Simulation summary

PBEsol on HSE06 bands + SOC gives negative charge carriers (e⁻) in FeSi-type ruthenium monosilicide (P2_13) a total DOS mass m_d* at room temperature of 15 m0, a 300 K effective density of states of the band of 150 ×10¹⁹ per cm³, a modelled thermopower at room temperature for a carrier density of 1 × 10¹⁸ cm⁻³ of -760 μV/K, a PF_max (model, 300 K) of 36 μW/(cm K²), a high-frequency dielectric constant of 30.1 and a total dielectric constant (electronic + ionic) of 45.9.
PBEsol on HSE06 bands + SOC predicts that holes in chalcopyrite zinc germanium phosphide (remark: The power factor isn't converged with the carriers' mesh of wavevectors) has a total DOS mass m_d* at room temperature of 0.49 m0, a 300 K effective density of states of the band of 0.85 ×10¹⁹ per cm³, a modelled thermopower at room temperature for a carrier density of 1 × 10¹⁸ cm⁻³ of 370 μV/K, a PF_max (model, 300 K) of 26 μW/(cm K²), a high-frequency dielectric constant of 10.3 and a total dielectric constant (electronic + ionic) of 12.0.